First-principles data

Sc6RuSn2 [P-62m, #189] / DFT (r2SCAN) / mean Bader charge on scandium atoms 1.38 e / mean Bader charge on ruthenium atoms -3.66 e / mean Bader charge on tin atoms -2.32 e
Pd12PtCu3 [P4/mmm] / DFT (r2SCAN) / mean Bader charge on palladium atoms -0.06 e / mean Bader charge on platinum atoms -0.21 e / mean Bader charge on copper atoms 0.31 e
Pd5In2 [Pnma] / DFT (r2SCAN) / mean Bader charge on palladium atoms -0.32 e / mean Bader charge on indium atoms 0.80 e
SrRh [Pnma, #62] / DFT (r2SCAN) / mean Bader charge on strontium atoms 1.28 e / mean Bader charge on rhodium atoms -1.28 e
Na4LiBr5 [R-3m, #166] / r2SCAN+rVV10 / mean Bader charge on sodium atoms 0.87 e / mean Bader charge on lithium atoms 0.92 e / mean Bader charge on bromine atoms -0.88 e
Ba2Ag3Zn4Sn [P-4m2, #115] / DFT (r2SCAN) / mean Bader charge on barium atoms 1.26 e / mean Bader charge on silver atoms -0.60 e / mean Bader charge on zinc atoms -0.07 e / mean Bader charge on tin atoms -0.43 e
ZrMn6Ge6 [P6/mmm, #191] / DFT (r2SCAN) / mean Bader charge on zirconium atoms 1.56 e / mean Bader charge on manganese atoms 0.26 e / mean Bader charge on germanium atoms -0.52 e
MgScInSe3 [Cmcm, #63] / r2SCAN+rVV10 / mean Bader charge on magnesium atoms 1.64 e / mean Bader charge on scandium atoms 1.80 e / mean Bader charge on indium atoms 0.65 e / mean Bader charge on selenium atoms -1.36 e
SrBiF6 [R-3m] / r2SCAN+rVV10 / mean Bader charge on strontium atoms 1.78 e / mean Bader charge on bismuth atoms 2.54 e / mean Bader charge on fluorine atoms -0.72 e
Ba2SrPd [Immm, #71] / r2SCAN+rVV10 / mean Bader charge on barium atoms 0.77 e / mean Bader charge on strontium atoms 0.45 e / mean Bader charge on palladium atoms -1.99 e
CaPtGa3 [Cmcm, #63] / DFT (r2SCAN) / mean Bader charge on calcium atoms 1.43 e / mean Bader charge on platinum atoms -1.40 e / mean Bader charge on gallium atoms -0.01 e
La2PdSi3 [Fmmm, #69] / DFT (r2SCAN) / mean Bader charge on lanthanum atoms 1.52 e / mean Bader charge on palladium atoms -1.14 e / mean Bader charge on silicon atoms -0.64 e